TiThRa2O6 [Fm-3m] by r2SCAN meta-GGA -> EFG tensor eigenvalue Vzz for Ra 0.00 ×10²¹ V/m², EFG tensor eigenvalue Vzz for Th 0.00 ×10²¹ V/m², EFG tensor eigenvalue Vzz for Ti 0.00 ×10²¹ V/m², EFG tensor eigenvalue Vzz for O -0.34 ×10²¹ V/m², O quadrupolar asymmetry parameter ηQ 0.00, magnitude of e²qQ/h at the O site 0.213 MHz
Ti9In3O2 [C2] by r2SCAN meta-GGA -> EFG tensor eigenvalue Vzz for O 0.93 ×10²¹ V/m², O quadrupolar asymmetry parameter ηQ 0.46, magnitude of e²qQ/h at the O site 0.578 MHz, highest NQR transition frequency for O 0.167 MHz
Gd2(C3H2O6)3·6H2O [R32] by r2SCAN+rVV10 -> EFG tensor eigenvalue Vzz for Gd -4.19 ×10²¹ V/m², Gd quadrupolar asymmetry parameter ηQ 0.00, magnitude of e²qQ/h at the Gd site 129 MHz, highest NQR transition frequency for Gd 64.4 MHz
Ti2VRh9 [P4/mmm] by r2SCAN meta-GGA -> EFG tensor eigenvalue Vzz for Ti 0.12 ×10²¹ V/m², Ti quadrupolar asymmetry parameter ηQ 0.00, magnitude of e²qQ/h at the Ti site 0.693 MHz, highest NQR transition frequency for Ti 0.149 MHz, EFG tensor eigenvalue Vzz for V -0.12 ×10²¹ V/m², V quadrupolar asymmetry parameter ηQ 0.00
Ga5Co10Mn4Ti [R-3m] by r2SCAN meta-GGA -> EFG tensor eigenvalue Vzz for Ti -0.17 ×10²¹ V/m², Ti quadrupolar asymmetry parameter ηQ 0.00, magnitude of e²qQ/h at the Ti site 0.989 MHz, highest NQR transition frequency for Ti 0.212 MHz
PdMn2S4 [Fd-3m] by r2SCAN meta-GGA -> EFG tensor eigenvalue Vzz for Mn -1.13 ×10²¹ V/m², Mn quadrupolar asymmetry parameter ηQ 0.00, magnitude of e²qQ/h at the Mn site 8.98 MHz, highest NQR transition frequency for Mn 2.69 MHz, EFG tensor eigenvalue Vzz for Pd 0.00 ×10²¹ V/m², EFG tensor eigenvalue Vzz for S 1.71 ×10²¹ V/m²
GaCdBO4 [I-4] by r2SCAN meta-GGA -> EFG tensor eigenvalue Vzz for B 0.041 ×10²¹ V/m², B quadrupolar asymmetry parameter ηQ 0.00, magnitude of e²qQ/h at the B site 0.040 MHz, highest NQR transition frequency for B 0.020 MHz, EFG tensor eigenvalue Vzz for O -7.68 ×10²¹ V/m², O quadrupolar asymmetry parameter ηQ 0.90
Ga8Ag2Rh [C2/m] by r2SCAN meta-GGA -> EFG tensor eigenvalue Vzz for Rh -3.46 ×10²¹ V/m², Rh quadrupolar asymmetry parameter ηQ 0.51, EFG tensor eigenvalue Vzz for Ag 5.03 ×10²¹ V/m², Ag quadrupolar asymmetry parameter ηQ 0.75
WCaSrBaO6 [Cm] by r2SCAN meta-GGA -> EFG tensor eigenvalue Vzz for Ba -6.49 ×10²¹ V/m², Ba quadrupolar asymmetry parameter ηQ 0.67, magnitude of e²qQ/h at the Ba site 37.0 MHz, highest NQR transition frequency for Ba 19.9 MHz, EFG tensor eigenvalue Vzz for Sr -3.12 ×10²¹ V/m², Sr quadrupolar asymmetry parameter ηQ 0.35
CuLu2KS4 [Cmcm] by r2SCAN meta-GGA -> EFG tensor eigenvalue Vzz for K 0.73 ×10²¹ V/m², K quadrupolar asymmetry parameter ηQ 0.62, magnitude of e²qQ/h at the K site 1.07 MHz, highest NQR transition frequency for K 0.567 MHz, EFG tensor eigenvalue Vzz for Lu 2.59 ×10²¹ V/m², Lu quadrupolar asymmetry parameter ηQ 0.27
CaCuTiP3O12 [R3c] by r2SCAN meta-GGA -> EFG tensor eigenvalue Vzz for P 1.45 ×10²¹ V/m², P quadrupolar asymmetry parameter ηQ 0.69
CuYBaSeS2 [Cmcm] by r2SCAN meta-GGA -> EFG tensor eigenvalue Vzz for Ba 3.22 ×10²¹ V/m², Ba quadrupolar asymmetry parameter ηQ 0.44, magnitude of e²qQ/h at the Ba site 18.4 MHz, highest NQR transition frequency for Ba 9.48 MHz, EFG tensor eigenvalue Vzz for Y -1.78 ×10²¹ V/m², Y quadrupolar asymmetry parameter ηQ 0.15
Ru5CoHf6 [Immm] by r2SCAN meta-GGA -> EFG tensor eigenvalue Vzz for Co 0.16 ×10²¹ V/m², Co quadrupolar asymmetry parameter ηQ 0.89, magnitude of e²qQ/h at the Co site 1.63 MHz, highest NQR transition frequency for Co 0.320 MHz
VTl3Na3I8 [R-3m] by r2SCAN+U+rVV10 -> EFG tensor eigenvalue Vzz for V -0.025 ×10²¹ V/m², V quadrupolar asymmetry parameter ηQ 0.05, magnitude of e²qQ/h at the V site 0.031 MHz, highest NQR transition frequency for V 0.007 MHz
NaMgSO4F [C2/c] by r2SCAN meta-GGA -> EFG tensor eigenvalue Vzz for F 4.31 ×10²¹ V/m², F quadrupolar asymmetry parameter ηQ 0.57
Fe6LiGe5 [R-3m] by r2SCAN meta-GGA -> EFG tensor eigenvalue Vzz for Li 0.00 ×10²¹ V/m²
Ir2Ni2Ti3 [C2/m] by r2SCAN meta-GGA -> EFG tensor eigenvalue Vzz for Ni -1.44 ×10²¹ V/m², Ni quadrupolar asymmetry parameter ηQ 0.36, magnitude of e²qQ/h at the Ni site 5.65 MHz, highest NQR transition frequency for Ni 2.89 MHz
Al2Co3Mo [P4/mmm] by r2SCAN meta-GGA -> EFG tensor eigenvalue Vzz for Mo 2.97 ×10²¹ V/m², Mo quadrupolar asymmetry parameter ηQ 0.00, magnitude of e²qQ/h at the Mo site 1.58 MHz, highest NQR transition frequency for Mo 0.474 MHz, EFG tensor eigenvalue Vzz for Al -0.11 ×10²¹ V/m², Al quadrupolar asymmetry parameter ηQ 0.00
AgTeS2O8 [C2/m] by r2SCAN+rVV10 -> EFG tensor eigenvalue Vzz for Ag 4.16 ×10²¹ V/m², Ag quadrupolar asymmetry parameter ηQ 0.24, EFG tensor eigenvalue Vzz for Te -89.7 ×10²¹ V/m², Te quadrupolar asymmetry parameter ηQ 0.08, EFG tensor eigenvalue Vzz for S -4.56 ×10²¹ V/m², S quadrupolar asymmetry parameter ηQ 0.49
KGeICl2 [P21/m] by r2SCAN+rVV10 -> EFG tensor eigenvalue Vzz for Cl 15.1 ×10²¹ V/m², Cl quadrupolar asymmetry parameter ηQ 0.05, magnitude of e²qQ/h at the Cl site 29.8 MHz, highest NQR transition frequency for Cl 14.9 MHz
ZnAgSr2N [P21/m] by r2SCAN meta-GGA -> EFG tensor eigenvalue Vzz for N 2.02 ×10²¹ V/m², N quadrupolar asymmetry parameter ηQ 0.15, magnitude of e²qQ/h at the N site 0.999 MHz, highest NQR transition frequency for N 0.786 MHz
Ir2CaO6 [P-31m] by r2SCAN meta-GGA -> EFG tensor eigenvalue Vzz for Ca -0.96 ×10²¹ V/m², Ca quadrupolar asymmetry parameter ηQ 0.21, magnitude of e²qQ/h at the Ca site 0.944 MHz, highest NQR transition frequency for Ca 0.201 MHz, EFG tensor eigenvalue Vzz for O 6.62 ×10²¹ V/m², O quadrupolar asymmetry parameter ηQ 0.89
AuRbS [Cmcm] by r2SCAN+rVV10 -> EFG tensor eigenvalue Vzz for Rb -5.92 ×10²¹ V/m², Rb quadrupolar asymmetry parameter ηQ 0.88, magnitude of e²qQ/h at the Rb site 19.1 MHz, highest NQR transition frequency for Rb 10.7 MHz, EFG tensor eigenvalue Vzz for S -12.1 ×10²¹ V/m², S quadrupolar asymmetry parameter ηQ 0.17
Ti8AuSn2 [C2/m] by r2SCAN meta-GGA -> EFG tensor eigenvalue Vzz for Sn 3.73 ×10²¹ V/m², Sn quadrupolar asymmetry parameter ηQ 0.69
Rh2FeSb [I4/mmm] by r2SCAN meta-GGA -> EFG tensor eigenvalue Vzz for Rh 3.28 ×10²¹ V/m², Rh quadrupolar asymmetry parameter ηQ 0.00, EFG tensor eigenvalue Vzz for Fe 4.33 ×10²¹ V/m², Fe quadrupolar asymmetry parameter ηQ 0.00, EFG tensor eigenvalue Vzz for Sb -2.82 ×10²¹ V/m², Sb quadrupolar asymmetry parameter ηQ 0.00
NiMn2Ge2 [Pmc21] by r2SCAN meta-GGA -> EFG tensor eigenvalue Vzz for Ni -1.41 ×10²¹ V/m², Ni quadrupolar asymmetry parameter ηQ 0.40, magnitude of e²qQ/h at the Ni site 5.52 MHz, highest NQR transition frequency for Ni 2.84 MHz
ordered In0.875Ga0.125 [Fm-3m] by r2SCAN meta-GGA -> EFG tensor eigenvalue Vzz for Ga 0.00 ×10²¹ V/m²
ZnRu2Zr3 [P4/mmm] by r2SCAN meta-GGA -> EFG tensor eigenvalue Vzz for Ru -0.93 ×10²¹ V/m², Ru quadrupolar asymmetry parameter ηQ 0.00, magnitude of e²qQ/h at the Ru site 10.4 MHz, highest NQR transition frequency for Ru 3.12 MHz, EFG tensor eigenvalue Vzz for Zn 3.13 ×10²¹ V/m², Zn quadrupolar asymmetry parameter ηQ 0.00
RhFeSc2 [P4/mmm] by r2SCAN meta-GGA -> EFG tensor eigenvalue Vzz for Sc -0.72 ×10²¹ V/m², Sc quadrupolar asymmetry parameter ηQ 0.00, magnitude of e²qQ/h at the Sc site 3.81 MHz, highest NQR transition frequency for Sc 0.816 MHz, EFG tensor eigenvalue Vzz for Fe -3.45 ×10²¹ V/m², Fe quadrupolar asymmetry parameter ηQ 0.00
IrAuAc2O8 [P-1] by r2SCAN meta-GGA -> EFG tensor eigenvalue Vzz for Ac -27.1 ×10²¹ V/m², Ac quadrupolar asymmetry parameter ηQ 0.15
PtSrF6 [R-3m] by r2SCAN meta-GGA -> EFG tensor eigenvalue Vzz for Sr 1.17 ×10²¹ V/m², Sr quadrupolar asymmetry parameter ηQ 0.00, magnitude of e²qQ/h at the Sr site 8.61 MHz, highest NQR transition frequency for Sr 1.43 MHz, EFG tensor eigenvalue Vzz for F 20.9 ×10²¹ V/m², F quadrupolar asymmetry parameter ηQ 0.24
MgY3C [Pm-3m] by r2SCAN meta-GGA -> EFG tensor eigenvalue Vzz for Y -21.5 ×10²¹ V/m², Y quadrupolar asymmetry parameter ηQ 0.00, EFG tensor eigenvalue Vzz for Mg 0.00 ×10²¹ V/m², EFG tensor eigenvalue Vzz for C 0.00 ×10²¹ V/m²